Task: estimate the HSE06+BSE result for h-BN in P63/mmc (-0.5% uniaxial strain along [11-20]).
Answer: electron–hole binding energy of the lowest direct excitonic state 0.810 eV, excitation energy of the lowest-lying bright excitonic state 5.213 eV and n_BSE(589 nm) 2.185
Experiment gives unstrained BN (hexagonal, P63/mmc) an exciton binding energy of 130 meV and a refractive index of 1.8.

Q: What does PBEsol give for SrCeO3 in Pnma?
A: The V/N is 15.6 Å³/atom.

Task: estimate the HSE06 result for LaCd3 in Fm-3m.
Answer: V/N 25.3 Å³/atom

Task: estimate the r2SCAN result for PdPtAl2 in P2_1.
Answer: n(Pd 4d) per atom summed over filled states 9.3, mean energy of the filled palladium 4d states measured from the Fermi level -3.79 eV, n(Pt 5d) per atom summed over filled states 9.0, mean energy of the filled platinum 5d states measured from the Fermi level -4.05 eV, n(Al 3p) per atom summed over filled states 2.2 and mean energy of the filled aluminum 3p states measured from the Fermi level -4.27 eV

Q: What does r2SCAN give for ZrMo2B4 in Immm?
A: The absolute value of eQV_zz/h at the molybdenum nucleus is 2.68 MHz and the max. NQR freq. (Mo) is 0.728 MHz.

Task: estimate the r²SCAN+SOC result for holes in Al2GeO4 in Ama2.
Answer: thermopower at 900 K for a doping level of 1e+18 cm⁻³ 813 μV K⁻¹, thermopower at 900 K for a doping level of 1e+19 cm⁻³ 614 μV K⁻¹, thermopower at 900 K for a doping level of 1e+20 cm⁻³ 416 μV K⁻¹ and thermopower at 900 K for a doping level of 1e+21 cm⁻³ 220 μV K⁻¹

Q: What does r2SCAN give for TlBiW2O8 in C2/c?
A: The calculated smallest direct gap including spin–orbit coupling (SOC) is 2.88 eV.

Q: What does r²SCAN+rVV10 give for BAs(110) [F-43m] deposited on BaPbO3(001) [Imma]?
A: The ideal work of separation (W_sep) is 3.21 J/m^2 and the shortest nearest-neighbour distance across the interface is 1.34 Å.